Cu₄Sc₄O₉ [P2₁/m] | r2SCAN+U | cell volume 416.2 Å³ | number of formula units Z 2
Pd5PbSb [P4/mmm] | r2SCAN | cell volume (7 atoms) 125.0 Å³
TiSi₂O₆ [C222] | PBEsol | cell volume (Z = 2) 283.4 Å³
ScInN₂ [R3̄m] | PET-MAD-S 1.6 (machine-learned potential) | cell volume (hexagonal axes) 142.8 Å³ | number of formula units Z 3
trifluorosulfonium tetrafluoroborate [P6₃mc] | r2SCAN+rVV10 | cell volume 276.8 Å³ | number of formula units Z 2
Sr3La2O6 [C2/m] | r2SCAN | cell volume 411.0 Å³ | number of formula units Z 2 | volume per atom 18.68 Å³
ZnNiCr₄Se₈ [F4̄3m] | PET-OMat-S (machine-learned potential) | cell volume (56 atoms) 1142 Å³
TiNbMn₄ [P3̄m1] | r2SCAN (remark: doubtful: the cells may be in different spin or electronic states, so their differences needn't come from the stated change) | cell volume 151.7 Å³ | number of atoms in the cell 12
Zr₈In [I4/mmm] | TM | cell volume (18 atoms) 407.2 Å³
calcium diantimonide [Cmcm] | SevenNet-l3i5 (machine-learned potential) | cell volume (12 atoms) 350.9 Å³
V2PdSi2 [P4/mbm] | PBEsol | cell volume 132.5 Å³ | number of formula units Z 2
Sn₄Si₃C [P3m1] | PBEsol | cell volume 192.6 Å³ | number of formula units Z 1 | volume per atom 24.08 Å³
BaMg₂Au₂ [I4/mmm] | r2SCAN | cell volume 251.9 Å³ | number of atoms in the cell 10
Mg2Ge2PSb2As [C2] | r2SCAN | cell volume 432.6 Å³ | number of atoms in the cell 16 | volume per atom 27.04 Å³
LiRhZrO₄ [Imma] | r2SCAN | cell volume 326.2 Å³ | number of formula units Z 4
HfZr₂N [Immm] | r2SCAN | cell volume 145.0 Å³ | number of formula units Z 2
RuAl₂ [I4/mmm] | PBEsol | cell volume 82.08 Å³ | number of formula units Z 2
OsFeP₂ [Pmc2₁] | SevenNet-0 (machine-learned potential) (remark: doubtful: it relaxed to a cell whose proportions differ from the given one's by over 8%) | cell volume (Z = 2) 100.1 Å³
Hf3VAl2C2 [P3m1] | OFR2 | cell volume 121.3 Å³ | number of formula units Z 1 | volume per atom 15.16 Å³
Ga₂GeO₅ [Pnnm] | PBEsol | cell volume 396.1 Å³ | number of formula units Z 4
Li2TlAsS4 [I-42m] | LDA | cell volume (16 atoms) 332.5 Å³
YSCl [Pmmn] | optPBE-vdW | cell volume (6 atoms) 163.7 Å³
PtSiS [Pmn2₁] | r2SCAN | cell volume 100.7 Å³ | number of atoms in the cell 6
cadmium germanium nitride [R3̄m] | PBEsol | cell volume (hexagonal axes, Z = 3) 190.7 Å³ | volume per atom 15.90 Å³